BaCuAs [P213], (001) surface, 9.9 Å film | DFT-r2SCAN | surface ionization energy: 2.89 eV
C30H28Co2N6O10(001) surface [P-1], top layer N, then 2 H, from the bulk band edges | DFT-HSE06 | surface ionization energy: 6.72 eV
Ag3VSe2S2(201) surface [Cmm2], top layer 3 Ag, then Se, from the bulk band edges | r²SCAN+rVV10 | surface ionization energy: 5.98 eV
MgHg4SeTe4 [Imm2], (100) surface, 4.6 Å film | DFT-HSE06 | surface ionization energy: 5.52 eV
MgHgSe2(010) surface [Pmn21] | r²SCAN+rVV10 | surface ionization energy: 6.02 eV
rock-salt gallium nitride(311) surface, top layer half a plane of N, then Ga, from the bulk band edges | DFT-r2SCAN | surface ionization energy: 6.06 eV [lab value: GaN (P63mc): surface ionisation energy = 7.5 eV (p-type; sum of electron affinity and band gap)]
rock-salt sodium bromide(210) surface, top layer NaBr, then NaBr, from the bulk band edges | DFT-HSE06 | surface ionization energy: 7.09 eV
magnesium chromite(100) surface [Fd-3m], top layer half a plane of Cr, then 2 O, from the bulk band edges | DFT-HSE06 | surface ionization energy: 7.79 eV
strontium hexafluorotitanate(11-20) surface [R-3m], 7.2 Å thick film | DFT-HSE06 | surface ionization energy: 11.09 eV
BaCrP2O7(001) surface [P-1], top layer BaO, then PO2, from the bulk band edges | DFT-HSE06 | surface ionization energy: 5.03 eV
cubic thulium oxide(111) surface, top layer 3 O, then 3 O and 3 O, from the bulk band edges | DFT-HSE06 (remark: 4f levels left out) | surface ionization energy: 7.08 eV
Sr3Ta2O8 [C2/c], (001) surface, ending in half a plane of Sr over O, from the bulk band edges | DFT-r2SCAN | surface ionization energy: 5.40 eV
HgZnTe2(100) surface [Pmn21], 4.4 Å thick film | HISS+SOC | surface ionization energy: 5.83 eV
Sr2CuInO3S(100) surface [P4/nmm], top layer Sr2CuInO3S, then Sr2CuInO3S, from the bulk band edges | DFT-r2SCAN | surface ionization energy: 3.38 eV
Cu2HgSiS4(100) surface [I-42m], 5.4 Å thick film | DFT-HSE06 | surface ionization energy: 6.41 eV
chalcopyrite BeSiAs2(101) surface, top layer half a plane of As, then Be, from the bulk band edges | DFT-HSE06 | surface ionization energy: 5.08 eV